Calculations on a Cr interstitial in PZT 50/50 (Pb2ZrTiO6) [R3m] (in the growth that favours it most) with r2SCAN with HSE06 band edges (remark: further charges may be stable) yield an E_form at the VBM (q = +6) of -5.51 eV, an E_form at the VBM (q = +5) of -5.22 eV, an E_form at the VBM (q = +4) of -4.73 eV, an E_form at the VBM (q = +3) of -3.74 eV and an E_form at the VBM (q = +2) of -1.81 eV.
With DFT (r2SCAN), we obtain for AlNTaTi [P-6m2] a shear modulus G of 117 GPa, a modulus of elasticity of 294 GPa, a Poisson's ratio of 0.25, a density of 8.35 g cm⁻³, a K of 196 GPa and a universal anisotropic index of 0.17.
With DFT (PBEsol), we obtain for Se5Sr2Te [Cmm2] a CBM effective mass of 0.38 m₀.
With DFT (r2SCAN), we obtain for Gd2Ir3Zn [R-3m] a volume per atom of 18.0 Å^3/atom.
Calculations on delta-YH2 [Fm-3m] with DFT (r2SCAN) yield an interband ε_2 averaged over 800–2500 nm of 0.00.
Calculations on Sn-site Nd in O16Sn7Ti [Immm] (site 4i at 0 0 0.25, in the growth that favours it most) with r2SCAN with HSE06 band edges (remark: further charges may be stable) yield an E_form at the VBM (q = +1) of 3.78 eV, an E_form at the VBM (q = 0) of 3.55 eV and an E_form at the VBM (q = -1) of 4.31 eV.
Calculations on Be3WN4 [Pmn21] with DFT (r2SCAN) yield a volume per atom of 8.9 Å^3/atom.
Calculations on MoFe3Ni12 [P4/mmm] with DFT (r2SCAN) yield a site-resolved magnetic moment (Mo) of 0.32 Bohr magnetons.
With r2SCAN+U, we obtain for Ac3Cs3O8Pu [R-3m] an absolute local spin moment on Pu including SOC of 3.42 Bohr magnetons and a net spin magnetisation including spin-orbit coupling of 3.85 μB per formula unit.
With DFT (r2SCAN), we obtain for GaMn2MoN [P4/mmm] a log-log slope of magnetic moment versus volume of 1.11 and a K of 155 GPa.
Calculations on Ba2PtAg [P21/m] with DFT (r2SCAN) (remark: metallic, and in good metals electrons carry most of the heat) yield a ratio of bulk modulus to shear modulus of 2.25, a longitudinal sound velocity of 2.70 km/s, a transverse speed of sound of 1.43 km/s, a Debye-averaged speed of sound of 1.60 km/s, a Debye temperature of 149 K and a glass limit of κ_lat of 0.30 W/m-K.
Calculations on BrCl3PdRb2 [Amm2] with r2SCAN+rVV10 shifted to the HSE06 gap yield a n (E ∥ a, λ = 589 nm) of 1.62, an index of refraction for b-polarized light (589 nm) of 1.83 and a n_c(589 nm) of 1.87.
Calculations on HgCd3O4 [Pmn21] with DFT (r2SCAN) yield a mean vibrational frequency of 240 cm⁻¹, a Debye temperature from the mean phonon frequency of 461 K, a max. phononic bandgap width of 93 cm⁻¹, a zero-point energy (ZPE) of 44.7 meV per atom and a constant-volume specific heat capacity at 298 K of 0.286 J/(g K).
Calculations on AgK2NbS4 [Fddd] with r2SCAN+rVV10 yield a S NQCC (absolute value) of 8.42 MHz and a highest-frequency S NQR line of 4.27 MHz.
With r2SCAN+rVV10 with HSE06 band edges, we obtain for SnF3 (100) [Fm-3m]/SrTiO3 (100) [Pm-3m] a valence band discontinuity ΔE_v (positive if higher in SnF3) of 0.884 eV and a conduction band discontinuity ΔE_c (positive if higher in SnF3) of 1.52 eV.
Calculations on La3Ir2In3 [P-62m] with DFT (r2SCAN) yield a bare plasma frequency ω_pl of 3.56 eV, a r.m.s. Fermi speed of 4.18 ×10⁵ m/s, a ρ_0 × λ of 17.7 ×10⁻¹⁶ Ω m², a minimum plasma frequency of 2.99 eV, a largest principal value of ω_p of 4.48 eV and a resistivity × MFP along the best axis of 10.6 ×10⁻¹⁶ Ω m².